Formula & Symmetry & System & Theory & Mask ΔBF between two pitches [nm] & Dense-line contrast of the mask [%] \\
\hline
Hf2ZrO & Cc, No. 9 & gap: HSE06 & Meep, on r2SCAN & 6.6 & 95.5 \\
AgPdO2 & Pmmm & gap: HSE06 & Meep, on r2SCAN & 5.6 & 98.0 \\